* Hf2ZrRu5B2 in P4/mbm, no. 127: DFT-r2SCAN electronic density of states N(EF) with SO coupling 0.57 per eV per atom, cohesive energy Ec including the spin-orbit interaction 6.75 eV/atom
* Y6IrS4 in Cmcm, no. 63: DFT-r2SCAN electronic density of states N(EF) with SO coupling 0.41 per eV per atom, cohesive energy Ec including the spin-orbit interaction 5.73 eV/atom
* Hf2ZrCo2Pd2As4 in Pm: DFT-r2SCAN electronic density of states N(EF) with SO coupling 0.34 per eV per atom
* Ni5ZnSb in P4/mmm, no. 123: DFT-r2SCAN electronic density of states N(EF) with SO coupling 0.62 per eV per atom